Simulation summary

Q: What does HSE06 give for Mg2Cd2HgTe5 (No. 160) (-1.2% isotropic strain within the (0001) plane)?
A: The softest optical mode frequency at q = 0 (negative if unstable) is 19.53 cm^-1.

Q: What does r²SCAN give for CuZn3Ga (No. 63) (remark: metallic, and in good metals electrons carry most of the heat)?
A: The ratio of bulk to shear moduli (K/G) is 2.04, the longitudinal acoustic velocity is 4.46 km s⁻¹, the transverse sound velocity is 2.43 km s⁻¹, the average sound velocity is 2.71 km s⁻¹, the Debye temperature T_D is 332 K and the minimum lattice thermal conductivity κ_min is 0.88 W/m-K.

Task: estimate the r2SCAN+rVV10 result for In7SnBi2 (P-1).
Answer: DOS(E_F) 0.45 per eV per atom

Task: estimate the r²SCAN result for Ta4Co2C (No. 227).
Answer: elastic modulus c11 415 GPa, elastic modulus c12 162 GPa and elastic modulus c44 126 GPa